DFT results

* BaRu$_2$In$_9$ in P6/mmm: r²SCAN DOS at E$_F$ 0.34 per eV per atom
* Ga$_2$Al$_5$ in C2/c: r²SCAN DOS at E$_F$ 0.38 per eV per atom
* HoIn in Pm$\bar{3}$m: r²SCAN DOS at E$_F$ 0.46 per eV per atom
* YPtCuSn$_2$ in I$\bar{4}$m2: r²SCAN DOS at E$_F$ 0.35 per eV per atom
* La$_2$Co$_5$Zn$_5$ in Pmmm: r²SCAN DOS at E$_F$ 0.58 per eV per atom
* Ni$_2$Al in C2/m: r²SCAN DOS at E$_F$ 0.44 per eV per atom
* Sc$_4$Ru$_2$CuSn in R$\bar{3}$m: r²SCAN DOS at E$_F$ 0.54 per eV per atom
* MnTeF$_2$ in R$\bar{3}$m: r²SCAN+U+rVV10 DOS at E$_F$ 0.30 per eV per atom